First-principles data

When TlMgGaO4 in #160 is calculated with r²SCAN, the electron density-of-states effective mass is 0.25 m0, the effective density of states for electrons at room temperature is 3.1e+18 per cm³, the energy separation between the two lowest conduction bands is 3.19 eV, the valence-band hole effective mass is 3.4 m0, the valence band DOS mass is 11 m0 and the effective density of states at the valence band edge at room temperature is 8.6e+20 per cm³.

We ran r²SCAN on Mn2RhS4 in #74 and found that its average net Bader charge per Mn atom is 1.28 e, its average net Bader charge per Rh atom is 0.65 e and its average net Bader charge per S atom is -0.80 e.

We ran r2SCAN+rVV10 on Rb2Cr2TiTe6 in #12 and found that its shortest Cr–Te bond length is 2.75 Å, its shortest Ti–Te bond length is 2.78 Å and its shortest Rb–Te bond length is 3.60 Å.

When CaLaGa3OS6 in #4 is calculated with r²SCAN, the stiffness coefficient c44 is 30.9 GPa, the stiffness coefficient c55 is 27.5 GPa, the stiffness coefficient c66 is 27.7 GPa, the stiffness coefficient c15 is 3.3 GPa, the stiffness coefficient c25 is 0.8 GPa and the stiffness coefficient c35 is 2.0 GPa.

We ran r2SCAN+U, at the ground state's structure on Li2CaAl2O2N2 in #84 and found that its Ce(III) 5d level depth below E_C (est.) is 1.36 eV.

When a Re_Ta center in TaCo2 in #227 (1 out of 8) is calculated with PBEsol+DMFT, the largest local d moment surviving at long times in the paramagnet is 0.262 Bohr magnetons and the maximum short-time (τ = 0) d-shell moment is 1.480 Bohr magnetons.

We ran r2SCAN+rVV10 with HSE06 band edges on cubic NaCl (110) deposited on tetragonal BaHI (001) and found that its valence-band edge of NaCl above that of BaHI is -2.26 eV and its conduction-band edge of NaCl above that of BaHI is 0.935 eV.

We ran r²SCAN on Bi12AlO20 in I23 and found that its magnetic moment per atom is 0.00 μB per atom.

We ran GGA-PBEsol on Cs2PdF6 in #225 and found that its ν_VRH is 0.319, its polycrystalline longitudinal sound velocity is 2.436 km s⁻¹, its transverse elastic wave velocity in the polycrystal is 1.257 km s⁻¹ and its θ_D from the mean sound velocity is 154.8 K.

We ran LDA on Ti5HfCN5 in P3m1 and found that its mean density of states in a window of roughly ±0.4 eV centred on E_F is 0.372 states/eV per atom.

We ran r²SCAN on Pd4AgSn in #12 and found that its shear modulus of elasticity is 39.8 GPa, its modulus of elasticity in tension is 110 GPa, its Poisson's ratio ν is 0.38, its crystallographic density D_x is 11.3 g cm⁻³, its bulk modulus (K) is 154 GPa and its elastic anisotropy (universal index) is 1.6.

When In2HfSe3 in #11 is calculated with rVV10, the cell parameter a is 8.194 Å, the cell length b is 3.915 Å, the lattice parameter c is 10.70 Å, the crystallographic density D_x is 6.295 g cm⁻³, the mean NN distance is 2.807 Å and the angle β between the conventional lattice vectors a and c is 97.40 deg.

When Ti3Mg5 in Pmmm (on the lattice of Ti3In5) is calculated with MACE-MPA-0 (machine-learned potential), the lowest zone-centre optic mode frequency (negative when imaginary) is 125.6 1/cm.

We ran r²SCAN on Ni3PdGa3Al in #146 and found that its plasma frequency is 3.42 eV, its √⟨v_F²⟩ is 4.44 ×10⁵ m/s, its product of electrical resistivity ρ and carrier mean free path λ is 19.3 ×10⁻¹⁶ Ω m², its minimum plasma frequency is 3.17 eV, its maximum plasma frequency is 3.53 eV and its product of resistivity and electron mean free path along the most favourable axis is 18.2 ×10⁻¹⁶ Ω m².

When Mg(ClO4)2 in P21/c is calculated with r²SCAN, the stiffness coefficient c44 is 30.2 GPa, the stiffness coefficient c55 is 18.8 GPa, the stiffness coefficient c66 is 28.0 GPa, the stiffness coefficient c15 is 4.0 GPa, the stiffness coefficient c25 is 8.8 GPa and the stiffness coefficient c35 is -2.9 GPa.

When the (100) face of Cs2Rb2OAt2 in #139 (11.3 Å thin film) is calculated with GGA-PBEsol, the theoretical direct gap E_g,dir is 1.034 eV.